At the DFT (r2SCAN) level, Sr2Pd6ZnAs (space group C2/m, no. 12) shows an unsigned quadrupole coupling constant (QCC) of Zn of 32.5 MHz, a position of the highest-frequency peak in the zinc NQR spectrum of 9.71 MHz, a Vzz(As) of -8.38 ×10²¹ V/m², an asymmetry parameter η of the As EFG tensor of 0.40, an unsigned quadrupole coupling constant (QCC) of As of 63.0 MHz and a position of the highest-frequency peak in the arsenic NQR spectrum of 32.3 MHz. According to r²SCAN+U, PbLaCoSbO6 (space group Pc) has an unsigned quadrupole coupling constant (QCC) of Sb of 9.53 MHz and a position of the highest-frequency peak in the antimony NQR spectrum of 2.65 MHz. At the DFT (r2SCAN) level, Ba2Mg3GaGe4 (space group P-4m2, no. 115) shows an unsigned quadrupole coupling constant (QCC) of Ga of 5.94 MHz and a position of the highest-frequency peak in the gallium NQR spectrum of 2.97 MHz. At the r²SCAN+U level, BaDy2CoO5 (space group Pnma) shows an unsigned quadrupole coupling constant (QCC) of Co of 97.5 MHz and a position of the highest-frequency peak in the cobalt NQR spectrum of 20.2 MHz. At the DFT (r2SCAN) level, AuZnGa2 (space group P21/m) shows an unsigned quadrupole coupling constant (QCC) of Ga of 10.1 MHz and a position of the highest-frequency peak in the gallium NQR spectrum of 5.36 MHz. According to DFT (r2SCAN), Fe7ZnAl4 (space group P-3m1) has an unsigned quadrupole coupling constant (QCC) of Zn of 8.58 MHz and a position of the highest-frequency peak in the zinc NQR spectrum of 2.58 MHz. At the r²SCAN+rVV10 level, Ca3Th2HfAs6 (space group C2/m, no. 12) shows an unsigned quadrupole coupling constant (QCC) of Hf of 57.6 MHz and a position of the highest-frequency peak in the hafnium NQR spectrum of 12.0 MHz. At the r²SCAN+rVV10 level, SrSb (space group P63/mmc, no. 194) shows an unsigned quadrupole coupling constant (QCC) of Sb of 666 MHz and a position of the highest-frequency peak in the antimony NQR spectrum of 200 MHz. According to DFT (r2SCAN), HfZrRhZn (space group P4mm, no. 99) has an unsigned quadrupole coupling constant (QCC) of Zn of 4.05 MHz and a position of the highest-frequency peak in the zinc NQR spectrum of 1.22 MHz. According to DFT (r2SCAN), Ti3ZnIn2 (space group P4/mmm, no. 123) has an unsigned quadrupole coupling constant (QCC) of In of 231 MHz and a position of the highest-frequency peak in the indium NQR spectrum of 38.5 MHz. At the r²SCAN+U level, MnAs2O6 (space group P-31m, no. 162) shows an unsigned quadrupole coupling constant (QCC) of As of 13.9 MHz, a position of the highest-frequency peak in the arsenic NQR spectrum of 6.96 MHz, a Vzz(O) of -12.6 ×10²¹ V/m², an asymmetry parameter η of the O EFG tensor of 0.61, an unsigned quadrupole coupling constant (QCC) of O of 7.78 MHz and a position of the highest-frequency peak in the oxygen NQR spectrum of 2.20 MHz. At the DFT (r2SCAN) level, Cu2CdSnSe2S2 (space group Fmm2) shows an unsigned quadrupole coupling constant (QCC) of S of 16.5 MHz and a position of the highest-frequency peak in the sulfur NQR spectrum of 8.23 MHz. At the DFT (r2SCAN) level, GaAlN2 (space group I-42d) shows an unsigned quadrupole coupling constant (QCC) of Al of 0.758 MHz, a position of the highest-frequency peak in the aluminum NQR spectrum of 0.227 MHz, a Vzz(N) of -2.09 ×10²¹ V/m², an asymmetry parameter η of the N EFG tensor of 0.81, an unsigned quadrupole coupling constant (QCC) of N of 1.03 MHz and a position of the highest-frequency peak in the nitrogen NQR spectrum of 0.982 MHz. According to DFT (r2SCAN), YFe2Ga2B (space group P4/mmm, no. 123) has an unsigned quadrupole coupling constant (QCC) of Ga of 1.17 MHz, a position of the highest-frequency peak in the gallium NQR spectrum of 0.614 MHz, a Vzz(B) of 1.30 ×10²¹ V/m², an asymmetry parameter η of the B EFG tensor of 0.00, an unsigned quadrupole coupling constant (QCC) of B of 1.28 MHz and a position of the highest-frequency peak in the boron NQR spectrum of 0.640 MHz. According to DFT (r2SCAN), Ba2MgIn4Sn3 (space group P-4m2, no. 115) has an unsigned quadrupole coupling constant (QCC) of Mg of 4.29 MHz and a position of the highest-frequency peak in the magnesium NQR spectrum of 1.29 MHz. According to DFT (r2SCAN), Li2ScIO6 (space group R3, no. 146) has an unsigned quadrupole coupling constant (QCC) of I of 16.4 MHz and a position of the highest-frequency peak in the iodine NQR spectrum of 4.92 MHz.